Calculated properties

Calculations on Sr₂Pd₄GeP₃ (P4̄m2) with r²SCAN yield a λ_dip (reflectance) of 410 nm and a reflectance at the dip of 19 %.

Calculations on La2Cu3Ga4Al (P-4m2) with r²SCAN yield a λ_dip (reflectance) of 480 nm and a reflectance at the dip of 48 %.

With r²SCAN, we obtain for DyHg₂ (P6/mmm) a λ_dip (reflectance) of 430 nm and a reflectance at the dip of 45 %.

With r²SCAN, we obtain for PdAgAu₂ (P4/mmm) a λ_dip (reflectance) of 500 nm and a reflectance at the dip of 47 %.

Calculations on Ca2Rh5ZnSi2 (P4/mbm) with r²SCAN yield a λ_dip (reflectance) of 730 nm and a reflectance at the dip of 50 %.

With r²SCAN, we obtain for LaYCuSi₃ (Fmmm) a λ_dip (reflectance) of 520 nm and a reflectance at the dip of 42 %.

Calculations on Ti₅Ru₆Sb (Immm) with r²SCAN yield a λ_dip (reflectance) of 600 nm and a reflectance at the dip of 55 %.

Calculations on Ta₂NbPt₈ (C2/m) with r²SCAN yield a λ_dip (reflectance) of 560 nm and a reflectance at the dip of 54 %.

Calculations on La₃In₂Al (P3̄m1) with r²SCAN yield a λ_dip (reflectance) of 620 nm and a reflectance at the dip of 56 %.

With r²SCAN, we obtain for NiSc₂N₂ (I4/mmm) a λ_dip (reflectance) of 420 nm and a reflectance at the dip of 21 %.

Calculations on GdMg₂ (Fd3̄m) with r²SCAN yield a λ_dip (reflectance) of 470 nm and a reflectance at the dip of 48 %.

With r²SCAN, we obtain for Sc₂CoCu (Fm3̄m) a λ_dip (reflectance) of 420 nm and a reflectance at the dip of 36 %.

With r²SCAN, we obtain for SrLaPt₈B₂ (P6/mmm) a λ_dip (reflectance) of 480 nm and a reflectance at the dip of 48 %.

With r²SCAN, we obtain for Mo₅Mn (Cmmm) a λ_dip (reflectance) of 440 nm and a reflectance at the dip of 56 %.

With r²SCAN, we obtain for La₃Ge₄ (Immm) a λ_dip (reflectance) of 580 nm and a reflectance at the dip of 40 %.

With r²SCAN, we obtain for Sc₄RhAl₁₂ (Im3̄m) a λ_dip (reflectance) of 650 nm and a reflectance at the dip of 56 %.

Calculations on Zr₆Bi₂Sb (P6̄2m) with r²SCAN yield a λ_dip (reflectance) of 450 nm and a reflectance at the dip of 37 %.

With r²SCAN, we obtain for CaPd₂Sn (P6₃/mmc) a λ_dip (reflectance) of 420 nm and a reflectance at the dip of 31 %.

With r²SCAN, we obtain for ZrV4Mn5 (P4/mmm) a λ_dip (reflectance) of 470 nm and a reflectance at the dip of 47 %.

With r²SCAN, we obtain for LaNbMnGe2 (I-4m2) a λ_dip (reflectance) of 670 nm and a reflectance at the dip of 46 %.

Calculations on Y4PtTe3 (Cmmm) with r2SCAN+rVV10 yield a λ_dip (reflectance) of 670 nm and a reflectance at the dip of 25 %.

Calculations on Rh₃Ge₂ (P3̄m1) with r²SCAN yield a λ_dip (reflectance) of 550 nm and a reflectance at the dip of 45 %.

Calculations on Ca2Cu4GeSi3 (P-4m2) with r²SCAN yield a λ_dip (reflectance) of 460 nm and a reflectance at the dip of 33 %.

Calculations on CaRuRh₂Ga₄ (R3̄m) with r²SCAN yield a λ_dip (reflectance) of 440 nm and a reflectance at the dip of 43 %.

Calculations on CrMnRhGe (F4̄3m) with r²SCAN yield a λ_dip (reflectance) of 480 nm and a reflectance at the dip of 42 %.

With r²SCAN, we obtain for Ba₂Zn₃In₂ (C2/m) a λ_dip (reflectance) of 610 nm and a reflectance at the dip of 43 %.

Calculations on YScRh (P-62m) with r²SCAN yield a λ_dip (reflectance) of 620 nm and a reflectance at the dip of 41 %.

Calculations on Ba₂Cu₄SnGe₃ (P4̄m2) with r²SCAN yield a λ_dip (reflectance) of 470 nm and a reflectance at the dip of 32 %.

With r²SCAN, we obtain for La₅YCu₆ (Immm) a λ_dip (reflectance) of 560 nm and a reflectance at the dip of 46 %.

Calculations on Y₃Au₄Si₄ (Immm) with r²SCAN yield a λ_dip (reflectance) of 470 nm and a reflectance at the dip of 39 %.

With r²SCAN, we obtain for Sr2AuSi2 (C2/m) a λ_dip (reflectance) of 680 nm and a reflectance at the dip of 36 %.

Calculations on Cs₄TlPb₃F₁₂ (Im3̄m) with r²SCAN yield a λ_dip (reflectance) of 730 nm and a reflectance at the dip of 1 %.